Simulation summary

r2SCAN-L predicts that InAl<sub>2</sub>N<sub>3</sub> (space group P3m1, No. 156) has a cell volume V (Z = 1) of 72.43 Å³.
EAM (force field) gives Ti5Ni4Pd2Al (space group Imm2) a cell volume V (Z = 2) of 359.8 Å³.
DFT-PBEsol predicts that WMoCrC<sub>3</sub> (space group P-6, No. 174) has a cell volume V of 57.32 Å³, a number of atoms in the cell of 6 and a volume per atom of 9.554 Å³.
r2SCAN+rVV10 predicts that alpha-rhombohedral B has a cell volume V (hexagonal axes) of 259.7 Å³, a number of atoms in the cell of 36 and a volume per atom of 7.213 Å³.
DFT-r2SCAN gives CuGeSiP<sub>3</sub> (space group Cc, No. 9) a cell volume V (24 atoms) of 443.0 Å³.
DFT-r2SCAN gives TaPtAl (space group F-43m) a cell volume V (12 atoms) of 219.7 Å³ and a volume per atom of 18.31 Å³.
DFT-PBE predicts that Zr<sub>2</sub>N<sub>2</sub>O (space group I4/mmm, No. 139) has a cell volume V of 181.2 Å³ and a number of atoms in the cell of 10.
SCAN+rVV10 gives AlAsSiS (space group P3m1, No. 156) a cell volume V (4 atoms) of 90.50 Å³.
DFT-PBE gives Ba<sub>2</sub>OTe (space group P4/nmm, No. 129) a cell volume V (8 atoms) of 261.6 Å³.
r2SCAN+U gives Sr<sub>2</sub>MgPuO<sub>6</sub> (space group P2<sub>1</sub>/c, No. 14) a cell volume V of 271.2 Å³ and a number of formula units Z of 2.
EAM (force field) gives Ta3W4Mo2 (space group P-3m1) a cell volume V (9 atoms) of 147.8 Å³ and a volume per atom of 16.43 Å³.
DFT-PBEsol predicts that MgPdAs (space group I4/mmm, No. 139) has a cell volume V (12 atoms) of 208.9 Å³.